With r2SCAN+U, we obtain for orthorhombic CrEu2O3 in Immm a europium 5d density of states at the Fermi energy per eV per europium atom of 0.091, a europium 4f density of states at the Fermi energy per eV per europium atom of 1.76, a chromium 3d density of states at the Fermi energy per eV per chromium atom of 0.17 and an oxygen 2p density of states at the Fermi energy per eV per oxygen atom of 0.044.

Calculations on tetragonal ordered Hf0.2Ti0.8Mn in P4/mmm with DFT (r2SCAN) yield a hafnium 5d density of states at the Fermi energy per eV per hafnium atom of 0.75, a titanium 3d density of states at the Fermi energy per eV per titanium atom of 0.75 and a manganese 3d density of states at the Fermi energy per eV per manganese atom of 0.82.

With DFT (r2SCAN), we obtain for cubic SnAuAgLa in F-43m a lanthanum 5d density of states at the Fermi energy per eV per lanthanum atom of 0.49, a lanthanum 4f density of states at the Fermi energy per eV per lanthanum atom of 0.16, a silver 4d density of states at the Fermi energy per eV per silver atom of 0.029, a gold 5d density of states at the Fermi energy per eV per gold atom of 0.080, a tin 5s density of states at the Fermi energy per eV per tin atom of 0.077 and a tin 5p density of states at the Fermi energy per eV per tin atom of 0.44.

With DFT (r2SCAN), we obtain for triclinic Zn9CuNi2 in P-1 a nickel 3d density of states at the Fermi energy per eV per nickel atom of 0.42, a copper 3d density of states at the Fermi energy per eV per copper atom of 0.050 and a zinc 3d density of states at the Fermi energy per eV per zinc atom of 0.006.

With DFT (r2SCAN), we obtain for tetragonal AlTh2H4 in I4/mcm a thorium 6d density of states at the Fermi energy per eV per thorium atom of 0.33, a thorium 5f density of states at the Fermi energy per eV per thorium atom of 0.22, an aluminum 3p density of states at the Fermi energy per eV per aluminum atom of 0.25 and a hydrogen 1s density of states at the Fermi energy per eV per hydrogen atom of 0.011.

Calculations on Ni5Cu2Al in I4/mmm with DFT (r2SCAN) yield a nickel 3d density of states at the Fermi energy per eV per nickel atom of 0.64, a copper 3d density of states at the Fermi energy per eV per copper atom of 0.18 and an aluminum 3p density of states at the Fermi energy per eV per aluminum atom of 0.17.

Calculations on monoclinic Ga2Ni4Y2La in C2/m with DFT (r2SCAN) yield a lanthanum 5d density of states at the Fermi energy per eV per lanthanum atom of 0.85, a lanthanum 4f density of states at the Fermi energy per eV per lanthanum atom of 0.076, an yttrium 4d density of states at the Fermi energy per eV per yttrium atom of 0.71, a nickel 3d density of states at the Fermi energy per eV per nickel atom of 0.51, a gallium 4s density of states at the Fermi energy per eV per gallium atom of 0.028 and a gallium 4p density of states at the Fermi energy per eV per gallium atom of 0.49.

Calculations on orthorhombic CuPt4Ni3 in Pmma with DFT (r2SCAN) yield a nickel 3d density of states at the Fermi energy per eV per nickel atom of 1.16, a platinum 5d density of states at the Fermi energy per eV per platinum atom of 0.65 and a copper 3d density of states at the Fermi energy per eV per copper atom of 0.27.

With DFT (r2SCAN), we obtain for BaNiAuP in P4/nmm a barium 5d density of states at the Fermi energy per eV per barium atom of 0.55, a nickel 3d density of states at the Fermi energy per eV per nickel atom of 0.83, a gold 5d density of states at the Fermi energy per eV per gold atom of 0.047 and a phosphorus 3p density of states at the Fermi energy per eV per phosphorus atom of 0.50.

Calculations on orthorhombic CoZr3As2 in Pnma with DFT (r2SCAN) yield a zirconium 4d density of states at the Fermi energy per eV per zirconium atom of 0.67, a cobalt 3d density of states at the Fermi energy per eV per cobalt atom of 0.78, an arsenic 4s density of states at the Fermi energy per eV per arsenic atom of 0.007 and an arsenic 4p density of states at the Fermi energy per eV per arsenic atom of 0.076.

With DFT (r2SCAN), we obtain for hexagonal Co3W in P-6m2 a tungsten 5d density of states at the Fermi energy per eV per tungsten atom of 0.62 and a cobalt 3d density of states at the Fermi energy per eV per cobalt atom of 0.87.

Calculations on monoclinic V7S8 in C2 with DFT (r2SCAN) yield a vanadium 3d density of states at the Fermi energy per eV per vanadium atom of 1.37 and a sulfur 3p density of states at the Fermi energy per eV per sulfur atom of 0.23.